{"compound": "LaRu2Si2N (112) surface", "space_group": "I4/mmm", "method": "DFT (r2SCAN)", "surface energy per unit area [J m⁻²]": 1.86}
{"compound": "Y3GaO", "space_group": "Pm-3m", "method": "DFT (LDA)", "density of electronic states g(E) within roughly 0.2 eV on either side of the Fermi level [states/eV per atom]": 0.517, "isotropic shear modulus μ (Hill approximation) [GPa]": 57.13, "E_Hill [GPa]": 143.8, "single-crystal elastic constant C11 [GPa]": 191.3, "single-crystal elastic constant C12 [GPa]": 53.61, "single-crystal elastic constant C44 [GPa]": 50.42}
{"compound": "KBaFeO3", "space_group": "Cmce", "system": "temperature: 300 K", "method": "r²SCAN+U", "lattice component of thermal conductivity (κ_l) [W m⁻¹ K⁻¹]": 1.1, "lattice thermal conductivity κ_l in the absence of isotopic disorder [W m⁻¹ K⁻¹]": 1.1, "lattice thermal conductivity at a grain size of 100 nm [W m⁻¹ K⁻¹]": 1.0, "lattice component of thermal diffusivity [mm²/s]": 0.57, "isochoric heat capacity per unit volume [MJ/(m³ K)]": 1.98, "anharmonic phonon linewidth as a percentage of phonon frequency (weighted by heat capacity)": 6.9}
{"compound": "Y2TaNbSi2", "space_group": "P-4m2", "method": "DFT (r2SCAN)", "remark": "metallic, and in good metals electrons carry most of the heat", "electronic thermal conductivity at 300 K from the Wiedemann–Franz law (PBEsol) [W m⁻¹ K⁻¹]": 21, "bulk/shear modulus ratio": 1.85, "longitudinal sound velocity [km/s]": 5.28, "speed of sound (transverse waves) [km/s]": 2.96, "Debye-averaged speed of sound [km/s]": 3.29, "Debye temperature (Θ_D) [K]": 357, "κ_ph,min [W m⁻¹ K⁻¹]": 0.82}
{"compound": "C12H36AlCl3O6S6", "space_group": "R-3", "method": "r²SCAN+rVV10 shifted to the HSE06 gap", "ordinary refractive index at 589 nm": 1.66, "refractive index along the c axis at 589 nm": 1.68}
{"compound": "CuAlBr2Cl2", "space_group": "C2", "method": "r²SCAN+rVV10", "average volume per atom [Å3/atom]": 25.7}
{"compound": "TbPd2Si", "space_group": "Pnma", "method": "DFT (r2SCAN)", "density of states at the Fermi level [per eV per atom]": 0.35}
{"compound": "SrCu2Se2", "space_group": "P-3m1", "method": "DFT (r2SCAN)", "copper 3d occupation number per atom": 9.8, "centroid of the occupied Cu 3d PDOS (E_VBM = 0) [eV]": -2.07, "selenium 4p occupation number per atom": 5.2, "centroid of the occupied Se 4p PDOS (E_VBM = 0) [eV]": -3.84}